Computed values

When SrRuO3 (space group R-3c) is calculated with r²SCAN, the convex hull distance ΔE_hull is 0.0 meV atom⁻¹, the E_coh is 5.37 eV atom⁻¹, the density of states at the Fermi level is 0.23 per eV per atom, the unrenormalized Sommerfeld coefficient γ_0 is 2.65 mJ/(mol K²) and the density is 6.48 g/cm^3. When SrRuO3 (Pnma) is measured, the Sommerfeld coefficient is 33 mJ/(mol K²). When SrRuO3 (orthorhombic perovskite, Pnma) is measured, the density is 6518 kg/m³.
We ran r²SCAN on CuPdNb (space group I4mm, tetragonal) and found that its convex hull distance ΔE_hull is 94 meV atom⁻¹, its E_coh is 4.94 eV atom⁻¹, its density of states at the Fermi level is 0.75 per eV per atom, its unrenormalized Sommerfeld coefficient γ_0 is 5.31 mJ/(mol K²) and its density is 9.90 g/cm^3.